rev-vdW-DF2 gives FeSe (space group P4/nmm, #129) (remark: doubtful) a unit-cell volume (Z = 2) of 72.61 Å³ and a volume per atom of 18.15 Å³.

HSE12s gives Ti6RhPd (space group Pm-3) a volume of the conventional unit cell (Z = 1) of 125.6 Å³.

DFT (r2SCAN) predicts that BaGeInPd$_2$ (space group P4/nmm, #129) has a cell volume V (10 atoms) of 226.1 Å³.

SevenNet-l3i5 (machine-learned potential) predicts that CaIrLaZn (space group C2, #5) has a volume of the conventional unit cell (Z = 2) of 200.8 Å³ and a volume per atom of 25.10 Å³.

rVV10 gives AlB3N4 (space group C2/m) a volume of the conventional unit cell (Z = 4) of 298.2 Å³.

optB88-vdW predicts that spinel Cr$_2$MnS$_4$ (space group Fd$\bar{3}$m, #227) has a volume of the conventional unit cell of 1011 Å³, a number of formula units Z of 8 and a volume per atom of 18.06 Å³.

PET-OMat-S (machine-learned potential) predicts that AsIn$_4$N$_3$ (space group Pmm2, #25) has a conventional cell volume of 150.1 Å³, a number of formula units Z of 1 and a volume per atom of 18.76 Å³.

DFT (r2SCAN) gives La$_2$Pt$_2$Zn (space group Immm, #71) a unit cell volume (Z = 2) of 228.0 Å³ and a volume per atom of 22.80 Å³.

PET-MAD-S 1.6 (machine-learned potential) predicts that BaPd2Al (space group Pmmn) has a unit cell volume (Z = 2) of 190.7 Å³ and a volume per atom of 23.84 Å³.

DFT (PBEsol) predicts that LiN$_3$Si$_2$ (space group Cmc2$_1$, #36) has a cell volume V of 233.6 Å³ and a number of formula units Z of 4.

DFT (r2SCAN) gives chalcopyrite As$_2$GeMg a unit-cell volume of 394.6 Å³ and a number of formula units Z of 4.

r2SCANh gives CdK$_2$S$_2$SeSnTe (space group Cc, #9) a volume of the conventional unit cell of 2048 Å³ and a number of atoms in the cell of 64.